Computed values

## CsGeH3 (space group P21/m), (11-1) surface
r2SCAN+rVV10 results
E_surf: 0.2 J m⁻²

## ThTa4O12 (space group I4/mmm, tetragonal)
r²SCAN results
hole eff. mass (ab plane): 2.9 m0
hole eff. mass (c direction): 3.8 m0

## CaMg14Sn (space group Amm2, orthorhombic)
r²SCAN results
mean Bader effective charge QB of Ca: 1.17 e
mean Bader effective charge QB of Sn: -2.65 e

## C15H12BrFN2O4 (space group P1, triclinic)
r2SCAN+rVV10 shifted to the HSE06 gap results
static index of refraction (electronic only): 1.76
ε_inf: 3.11
index of refraction n for 589 nm light: 1.80
static electronic birefringence: 0.255
Δn(589 nm): 0.284
Abbe number: 26

## CaMg2Ga2N4 (space group P42/m, tetragonal), temperature: 300
HSE06 results
HSE06 BTE lattice thermal conductivity κL in the best-conducting direction at 300 K: 9.90 W/m·K
average isotopically pure lattice thermal conductivity at 300 K (BTE, HSE06): 5.86 W/m·K
4ph share of the total scattering rate of heat-carrying phonons at 300 K (HSE06 phonon BTE): 14.3 %
HSE06 BTE mean free path Λ50 at 50% thermal conductivity accumulation at 300 K: 9.2 nm
BTE-calculated a-axis lattice thermal conductivity κL at T = 300 K at the HSE06 level: 3.69 W/m·K
phononic thermal conductivity κph parallel to the crystallographic b axis at 300 K from the BTE at the HSE06 level: 3.69 W/m·K

## Si2STeSe2 (space group Cm, monoclinic)
HSE06+D3(BJ) results
min. optical phonon freq. at Γ (imag. as negative): 61.11 cm⁻¹

## melilite-type Gd2Be2GeO7, at 300 K
r²SCAN results
wavenumber below which vibrational modes carry 50% of the heat current: 50 cm⁻¹
wavenumber below which vibrational modes carry 90% of the heat current: 135 cm⁻¹

## Sb4O5Br2 (space group P21/c)
r²SCAN results
strongest IR peak position: 455 cm⁻¹
IR intensity of the most intense mode: 2329 km/mol
IR intensity summed over all modes: 10390 km/mol
max. polar LO freq.: 857 cm⁻¹

## LaYSc2 (space group Cmmm, orthorhombic)
r²SCAN results
imaginary dielectric function ε2 (interband only) at 3 eV: 10
imaginary dielectric function ε2 (interband only) at 5 eV: 4.2

## IrSnAs (space group P21/c, monoclinic)
HSE06 results
theoretical SOC-corrected band gap: 0.00 eV

## BaSrO4 (space group C2/m), at 8 GPa
GW (G0W0 from HSE06) results
reflectance at 589 nm: 8.644 %
index of refraction n for 589 nm light: 1.833
extinction coefficient κ (λ = 589 nm): 0.000
index of refraction n for 193 nm light: 2.101
extinction coefficient κ (λ = 193 nm): 0.069

## Au3Sb2Te2 (space group P-1, triclinic)
r2SCAN+rVV10 results
C45: 10.5 GPa
C46: 5.7 GPa
C56: 3.6 GPa